formula	symmetry	case	functional	remark	result
Er16Ru3Rh3Pt42	R3m	-	r²SCAN	-	cell volume per atom 16.7 A^3/atom
CaSb₂O₄	C2/m	-	r2SCAN+rVV10	-	single-crystal elastic constant C44 39.3 GPa; single-crystal elastic constant C55 10.0 GPa; single-crystal elastic constant C66 10.3 GPa; single-crystal elastic constant C15 3.4 GPa; single-crystal elastic constant C25 -2.3 GPa; single-crystal elastic constant C35 1.0 GPa
BaAuP	P6₃/mmc	-	r2SCAN with spin–orbit coupling	The undoped crystal's own electrons and holes change the coefficient by 10 μV/K or more up to 10²⁰ per cm³ at 300 K, up to 10²⁰ at 600 K and up to 10²⁰ at 900 K, and the second set's often at heavier doping and lower temperature too. Those values, of which some even have their sign reversed, hang on the overlap, and on giving electrons and holes the same relaxation time. r2SCAN can close a real gap	intrinsic conductivity per unit relaxation time (σ/τ) at T = 300 K 22 ×10¹⁸ per Ω m s; intrinsic conductivity per unit relaxation time (σ/τ) at T = 600 K 25 ×10¹⁸ per Ω m s; intrinsic conductivity per unit relaxation time (σ/τ) at T = 900 K 30 ×10¹⁸ per Ω m s
RaCaMgP₂	Cmc2₁	-	r2SCAN+rVV10	-	cell volume per atom 27.1 A^3/atom
Sr₂PtAuGa₄	Amm2	-	r²SCAN	-	absorptive part of the interband relative permittivity at 3 eV 12; absorptive part of the interband relative permittivity at 5 eV 5.2
Li₂SnSe₃	Cc	-	r2SCAN+rVV10	-	conduction-band effective mass 0.38 m0
BaMg2Ga2N4	P4/m	temperature: 300, grain: 20	r²SCAN	-	lattice thermal conductivity κL in the c direction at 300 K from the phonon BTE with the r2SCAN functional 12.32 W/(m·K)
Na₂CrF₆	P-3	-	PBE+U	-	highest spin magnetic moment among all atomic sites 2.020 μB